At the r2SCAN+SOC level, LiMgPdSn-type VFeCoSi shows an orbital moment of V for a-axis magnetisation of 0.006 μB, an orbital moment of Fe for a-axis magnetisation of -0.003 μB and an orbital moment of Co for a-axis magnetisation of 0.026 μB.
According to RPA, orpiment (As2S3) [P21/c] (on the r2SCAN+rVV10 structure) has a heat of formation of -0.20 eV per atom. As measured, it has a formation enthalpy of -91.6 kJ/mol (orpiment, 298.15 K).
According to DFT-r2SCAN, Mg5InGa [P4/mmm] has a hyperbolic bandwidth of 0.00 eV and an average imaginary part of the interband relative permittivity (800–2500 nm) of 42.
According to DFT-r2SCAN, yttrium oxide carbodiimide(10-10) [P6₃/mmc] (terminated by a half layer of CN₂ over YO, from the bulk band edges) has a surface electron affinity χ of 1.76 eV.
At the DFT-r2SCAN level, PtIr₂O₆ [Pmn2₁] (remark: the magnetic order is undecided) shows a maximum local magnetic moment of 0.25 μB, a net magnetization of 0.04 T, an abs((N_↑ − N_↓)/(N_↑ + N_↓)) at E_F of 3 % and an energy of the lowest non-ferromagnetic order relative to the ferromagnetic state of -2 meV per magnetic atom.
According to DFT-r2SCAN, Mo8Ru [I4/mmm] has a calculated energy gap of 0.00 eV.
At the DFT-r2SCAN level, Nb2AuGa3 [P63/mmc] shows a g(E_F) of 0.23 per eV per atom.
According to DFT-HSE06, Sr3In2O6 [I4/mmm] has a calculated min. direct gap of 3.16 eV and a bandgap calculated with spin–orbit coupling (SOC) of 2.23 eV.
At the DFT-r2SCAN level, TaMo₂S₆ [Cmcm] shows a modulus of elasticity in shear of 29 GPa and a Young's modulus of 70 GPa.
At the r2SCAN+rVV10 level, Rb₃(CO₃)F [R-3c] shows a calculated density of 3.83 g/cc, a signed distance to the hull of all other phases (positive above) of 5 meV per atom and a cohesive energy of the solid of 4.63 eV per atom.
According to DD-r2SCANH+SOC, Hf₂NbV₅S₁₂ [P1] (+3.6% biaxial strain in the (001) plane) has a calculated E_g^dir of 1.222 eV.
At the r2SCAN+U level, Mo₃ReO₁₂ [P31m] shows a V/N of 14.9 A^3/atom.
According to DFT-r2SCAN, MoRu₃ [I4/mmm] has a V/N of 14.0 A^3/atom.
At the r2SCAN+rVV10 level, a W(110)/NaCl(001) (rock salt type) stack shows an interfacial separation of 2.98 Å.
At the WC level, Ti2Si2WC5 [P3m1] (remark: doubtful: it includes the strain energy of another functional's geometry) shows a heat of formation of 0.07 eV per atom.
At the DFT-r2SCAN level, lanthanum orthovanadate [I4₁/a] shows a dimensionless Fröhlich coupling strength for electrons of 4.40, an e⁻ polaron binding energy of 266 meV, a conduction-band polaron mass of 8.3 m_e, a hole Fröhlich coupling constant of 5.44, a hole polaron stabilization energy of 335 meV and a ⟨ħω_LO⟩ of 57 meV.